MgHg2ZnTe4 (space group P-4m2) by MGGAC => me* 0.14 mₑ
BaGa2O4 (space group I41/a) by DFT-PBEsol => me* 0.31 mₑ
NaMnPaN3 (space group C2/m, No. 12) by DFT-r2SCAN => me* 2.00 mₑ
PdF4 (palladium tetrafluoride) (space group Fdd2, No. 43) by DFT-r2SCAN => me* 7.10 mₑ
AuAlSe2 (space group C2) by r2SCAN+rVV10 => me* 0.38 mₑ
RbNiO6I (space group P312, No. 149), pressure: 6 GPa by revTPSS => me* 2.64 mₑ
Ca3Al2As4 (space group Pnnm, No. 58) by DFT-r2SCAN => me* 0.34 mₑ
KAg2HfF8 (space group P-1, No. 2) by DFT-r2SCAN => me* 30.00 mₑ